DFT results

[r2SCAN+D4] BrCl7S (Cm): computed band gap = 1.98 eV
[HSE06@PBE] BaCd3F8 (Pm-3m): computed band gap = 5.44 eV
[DD-r2SCANH with spin-orbit coupling] AlCl3IK (Pnma): computed band gap = 7.14 eV
[r²SCAN] CrMnO3 (Im-3): computed band gap = 0.00 eV
[HSE06] INaO6Sr2 (R-3): computed band gap = 4.80 eV
[PBE+D3(BJ)] berndtite (S2Sn) (P-3m1), +1% biaxial strain in the (0001) plane: computed band gap = 1.08 eV; vs measured: unstrained S2Sn (hexagonal, P-3m1): band gap = 2.3 eV
[HSE06] Ag2HgS2 (Pnnm): computed band gap = 1.42 eV
[r²SCAN] RhSn2 (I4/mcm): computed band gap = 0.00 eV; vs measured: band gap = 0 eV (C16, a metal, no gap)
[PBE] NNa3O3 (Amm2): computed band gap = 0.91 eV
[HSE06@PBE] ordered In0.25Ga0.5Al0.25As (I-42m): computed band gap = 1.23 eV
[HSE06] Sr2HgS3 (C2/m): computed band gap = 3.27 eV
[PBE] MnFeCo3Pt3 (P4mm), on the lattice of MnFeCo3Ni3: computed band gap = 0.00 eV